DFT results

Al4Pd8La [I4/mmm, No. 139] by r2SCAN → imaginary part of the interband dielectric function at 0.5 eV 85, imaginary part of the interband dielectric function at 0.75 eV 50, imaginary part of the interband dielectric function at 1 eV 32, imaginary part of the interband dielectric function at 1.25 eV 28, imaginary part of the interband dielectric function at 1.5 eV 24, imaginary part of the interband dielectric function at 2 eV 18
BiMg2Se [R-3m, No. 166] by r2SCAN → imaginary part of the interband dielectric function at 3 eV 3.3, imaginary part of the interband dielectric function at 5 eV 10
VInF2 [R-3m, No. 166] by r2SCAN+U+rVV10 → imaginary part of the interband dielectric function at 0.5 eV 12, imaginary part of the interband dielectric function at 0.75 eV 13, imaginary part of the interband dielectric function at 1 eV 8.7, imaginary part of the interband dielectric function at 1.25 eV 3.0, imaginary part of the interband dielectric function at 1.5 eV 2.0, imaginary part of the interband dielectric function at 2 eV 1.1
In3Au4Ag4 [Immm, No. 71] by r2SCAN → imaginary part of the interband dielectric function at 0.5 eV 136, imaginary part of the interband dielectric function at 0.75 eV 52, imaginary part of the interband dielectric function at 1 eV 28, imaginary part of the interband dielectric function at 1.25 eV 20, imaginary part of the interband dielectric function at 1.5 eV 16, imaginary part of the interband dielectric function at 2 eV 7.1